Simulation summary

Crystal, Symmetry, Case, Theory, Remark, Result
monoclinic Ba3Si4P6, "P21/m, monoclinic", "C atom occupying a P lattice site, site 4f at 0.29 0.0 0.18", HSE06, -, transition level above valence band (+1/-1) 0.60 eV; transition level below conduction band (+1/-1) 0.48 eV
α-zinc pyrovanadate, "C2/c, monoclinic", Mo atom occupying a vanadium lattice site, DD-RSH-CAM, further charges may be stable, transition level above valence band (+1/0) 3.41 eV
ordered Hf0.5Zr0.5O2, "Pc, monoclinic", "Hf monovacancy, an ordered alloy", PBE0, the host may rearrange around v_Hf(-1); v_Hf can rearrange into a lower defect, transition level above valence band (-1/-2) 2.27 eV
orthorhombic ordered W0.5Mo0.5O3, "Amm2, orthorhombic", "N atom occupying an O lattice site, site 4e at 0.5 0.24 0.34", HSE06, further charges may be stable, transition level above valence band (+3/-1) 1.58 eV; transition level below conduction band (+3/-1) 1.15 eV
La2ZnPdO6, P21/c, La vacancy, HSE06, -, transition level above valence band (-2/-3) 0.94 eV; transition level below conduction band (-2/-3) 2.00 eV
monoclinic ScWN3, "P21/m, monoclinic", W monovacancy, HSE06, further charges may be stable, transition level above valence band (+2/0) 1.32 eV; transition level below conduction band (+2/0) 1.26 eV; transition level above valence band (0/-1) 2.21 eV; transition level below conduction band (0/-1) 0.38 eV
2H-copper scandium oxide, -, O monovacancy, r2SCAN with HSE06 band edges, further charges may be stable, transition level above valence band (+2/+1) 0.70 eV; transition level below conduction band (+2/+1) 2.97 eV; transition level above valence band (+1/0) 1.15 eV; transition level below conduction band (+1/0) 2.51 eV
tetragonal yttrium oxyfluoride, -, O monovacancy, DD-RSH-CAM, further charges may be stable, transition level above valence band (+2/+1) 5.41 eV; transition level below conduction band (+2/+1) 3.00 eV; transition level above valence band (+1/0) 5.84 eV; transition level below conduction band (+1/0) 2.57 eV; transition level above valence band (0/-1) 7.35 eV; transition level below conduction band (0/-1) 1.06 eV
trigonal cesium scandium molybdate (CsScMo2O8), "P-3m1, trigonal", Mg atom occupying a Sc lattice site, HSE06, further charges may be stable, transition level above valence band (+1/0) 0.37 eV; transition level below conduction band (+1/0) 4.84 eV; transition level above valence band (0/-1) 0.76 eV; transition level below conduction band (0/-1) 4.44 eV
tetragonal Sr2CuGaO3S, "P4/nmm, tetragonal", "La atom occupying a Sr lattice site, site 2c at 0.25 0.25 0.18", DD-RSH-CAM, -, transition level above valence band (+1/0) 3.07 eV; transition level below conduction band (+1/0) 0.02 eV
Er2HfS5, Pnma, interstitial H, HSE06, 4f levels left out, transition level above valence band (+1/-1) 1.50 eV; transition level below conduction band (+1/-1) 0.58 eV
clausthalite (lead selenide), -, Li atom occupying a Pb lattice site, r2SCAN+rVV10 with HSE06 band edges, -, transition level above valence band (0/-1) 0.00 eV; transition level below conduction band (0/-1) 0.72 eV